Calculated properties

P-type conduction in La4Sr3O9 (space group Cc) was studied in HSE06 + spin-orbit coupling, where its S at carrier concentration 1e+18 cm⁻³ and T = 300 K equals 706 uV/K, its S at carrier concentration 1e+19 cm⁻³ and T = 300 K equals 508 uV/K, its S at carrier concentration 1e+20 cm⁻³ and T = 300 K equals 310 uV/K and its S at carrier concentration 1e+21 cm⁻³ and T = 300 K equals 115 uV/K.
P-type conduction in hexagonal rubidium antimonide (space group P6_3/mmc) was studied in HSE06 + spin-orbit coupling, where its S at carrier concentration 1e+18 cm⁻³ and T = 300 K equals 757 uV/K, its S at carrier concentration 1e+19 cm⁻³ and T = 300 K equals 559 uV/K, its S at carrier concentration 1e+20 cm⁻³ and T = 300 K equals 362 uV/K and its S at carrier concentration 1e+21 cm⁻³ and T = 300 K equals 171 uV/K.
Electrons as charge carriers in MoTe2 (molybdenum ditelluride) (space group P-6m2) was studied in HSE06 + spin-orbit coupling, where its S at carrier concentration 1e+18 cm⁻³ and T = 300 K equals -608 uV/K, its S at carrier concentration 1e+19 cm⁻³ and T = 300 K equals -410 uV/K, its S at carrier concentration 1e+20 cm⁻³ and T = 300 K equals -220 uV/K and its S at carrier concentration 1e+21 cm⁻³ and T = 300 K equals -76 uV/K.
Within HSE06 + spin-orbit coupling, electrons as charge carriers in Cs2ZrO3 (caesium zirconate) (space group Cmcm) is found to have a S at carrier concentration 1e+18 cm⁻³ and T = 300 K of -506 uV/K, a S at carrier concentration 1e+19 cm⁻³ and T = 300 K of -313 uV/K, a S at carrier concentration 1e+20 cm⁻³ and T = 300 K of -150 uV/K and a S at carrier concentration 1e+21 cm⁻³ and T = 300 K of -44 uV/K.
Within r2SCAN + spin-orbit coupling, p-type conduction in Sc3BiS6 (space group P2_1/m) is found to have a S at carrier concentration 1e+18 cm⁻³ and T = 300 K of 528 uV/K, a S at carrier concentration 1e+19 cm⁻³ and T = 300 K of 331 uV/K, a S at carrier concentration 1e+20 cm⁻³ and T = 300 K of 146 uV/K and a S at carrier concentration 1e+21 cm⁻³ and T = 300 K of 44 uV/K.
Within r2SCAN + spin-orbit coupling, p-type conduction in ThNaKF6 (space group P-3) (remark: The holes are so heavy that they may hop rather than move in bands, which the calculation assumes) is found to have a S at carrier concentration 1e+18 cm⁻³ and T = 300 K of 830 uV/K, a S at carrier concentration 1e+19 cm⁻³ and T = 300 K of 632 uV/K, a S at carrier concentration 1e+20 cm⁻³ and T = 300 K of 434 uV/K and a S at carrier concentration 1e+21 cm⁻³ and T = 300 K of 235 uV/K.
P-type conduction in Au2SrBa4O8 (space group I4/mmm) was studied in r2SCAN + spin-orbit coupling, where its S at carrier concentration 1e+18 cm⁻³ and T = 300 K equals 630 uV/K, its S at carrier concentration 1e+19 cm⁻³ and T = 300 K equals 432 uV/K, its S at carrier concentration 1e+20 cm⁻³ and T = 300 K equals 242 uV/K and its S at carrier concentration 1e+21 cm⁻³ and T = 300 K equals 94 uV/K.
P-type conduction in BeK4As2 (space group R-3m) was studied in r2SCAN + spin-orbit coupling (remark: The undoped crystal's own electrons and holes change the coefficient by 10 μV/K or more up to 10¹⁸ per cm³ at 900 K, and the second set's often at heavier doping and lower temperature too. Those values hang on the gap, and on giving electrons and holes the same relaxation time. r2SCAN usually makes a gap too narrow. HSE06 gives these bands a gap of 1.55 eV; The holes are so heavy that they may hop rather than move in bands, which the calculation assumes), where its S at carrier concentration 1e+18 cm⁻³ and T = 300 K equals 780 uV/K, its S at carrier concentration 1e+19 cm⁻³ and T = 300 K equals 581 uV/K, its S at carrier concentration 1e+20 cm⁻³ and T = 300 K equals 383 uV/K and its S at carrier concentration 1e+21 cm⁻³ and T = 300 K equals 185 uV/K.
P-type conduction in zinc silicate phase III was studied in HSE06 + spin-orbit coupling, where its S at carrier concentration 1e+18 cm⁻³ and T = 300 K equals 606 uV/K, its S at carrier concentration 1e+19 cm⁻³ and T = 300 K equals 409 uV/K, its S at carrier concentration 1e+20 cm⁻³ and T = 300 K equals 227 uV/K and its S at carrier concentration 1e+21 cm⁻³ and T = 300 K equals 112 uV/K.
Within r2SCAN + spin-orbit coupling, electrons as charge carriers in CaCl2·2H2O (space group Pbcn) is found to have a S at carrier concentration 1e+18 cm⁻³ and T = 300 K of -396 uV/K, a S at carrier concentration 1e+19 cm⁻³ and T = 300 K of -206 uV/K and a S at carrier concentration 1e+20 cm⁻³ and T = 300 K of -64 uV/K.
Electrons as charge carriers in GaPt (space group P2_13) was studied in HSE06 + spin-orbit coupling, where its S at carrier concentration 1e+18 cm⁻³ and T = 300 K equals 19 uV/K, its S at carrier concentration 1e+19 cm⁻³ and T = 300 K equals 19 uV/K, its S at carrier concentration 1e+20 cm⁻³ and T = 300 K equals 19 uV/K and its S at carrier concentration 1e+21 cm⁻³ and T = 300 K equals 13 uV/K.
Electrons as charge carriers in YScO3 (yttrium scandate) (space group R-3) was studied in r2SCAN + spin-orbit coupling, where its S at carrier concentration 1e+18 cm⁻³ and T = 300 K equals -703 uV/K, its S at carrier concentration 1e+19 cm⁻³ and T = 300 K equals -505 uV/K, its S at carrier concentration 1e+20 cm⁻³ and T = 300 K equals -309 uV/K and its S at carrier concentration 1e+21 cm⁻³ and T = 300 K equals -132 uV/K.